DFT results

Ca2Zn3Ga4Si (P-4m2, no. 115)
functional: r2SCAN meta-GGA
σ_abs/V for a small spherical nanoparticle in water at λ = 400–700 nm: 10 μm²/μm³
σ_abs/V for a small spherical nanoparticle in water at λ = 700–1350 nm: 5.3 μm²/μm³

VAgAl2 (P4/mmm), (110) surface, 9.7 Å film
functional: r2SCAN meta-GGA
average nearest-neighbour interatomic distance: 2.684 Å
film thickness (nucleus to nucleus): 7.980 Å
minimum atomic pair distance r_min: 2.586 Å

(VO)2P2O7 (Pbcn, no. 60)
functional: r2SCAN+U
11 component of the elastic stiffness tensor in Voigt notation: 229 GPa
12 component of the elastic stiffness tensor in Voigt notation: 102 GPa
13 component of the elastic stiffness tensor in Voigt notation: 17.5 GPa
22 component of the elastic stiffness tensor in Voigt notation: 187 GPa
23 component of the elastic stiffness tensor in Voigt notation: -7.7 GPa
33 component of the elastic stiffness tensor in Voigt notation: 107 GPa

Ba3Hf2TiO9 (P-3m1), (10-10) surface, ending in half a plane of O over BaTiO and, on the other side, ending in half a plane of O over BaHfO, 2 O and BaHfO
functional: r2SCAN meta-GGA
average surface energy: 1.27 J/m²
isotropic part of the mean tensile surface stress: -0.2 N/m

AgCuCdSiSe4 (I-4, no. 82)
functional: phonons at Γ and the response to a field (r2SCAN)
AMSET input static dielectric constant ε0: 11.1
effective POP energy: 21 meV

AlZr4N3 (P63/mmc, no. 194)
functional: r2SCAN meta-GGA
G: 123 GPa
E-modulus: 303 GPa
Poisson ratio: 0.23
D_calc: 6.34 g/cm^3
K: 190 GPa
elastic anisotropy (universal index): 0.09

HfTi2N3 (P-1, no. 2)
functional: BEEF-vdW
density of states within about 0.4 eV of the Fermi energy: 0.432 states/eV per atom

Ba2CoSeO6 (Fm-3m, no. 225)
functional: DFT (PBEsol)
ΔEf: -1.67 eV/atom

CaBe2Ge2-type ThCo2P2
functional: r2SCAN meta-GGA
N(EF) including spin-orbit coupling: 0.29 per eV per atom

CaCoIrSi2 (I-4m2, no. 119)
functional: r2SCAN meta-GGA
ħω_max: 56 meV

NiPtZn2 (Pmmn, no. 59)
functional: r2SCAN meta-GGA
width of the energy range where the principal components of Re ε differ in sign: 0.00 eV
avg. Im ε_inter for λ from 800 to 2500 nm: 19

Y4PtIn3 (P4/mmm, no. 123)
functional: r2SCAN meta-GGA
magnetization M: 0.00 μB per atom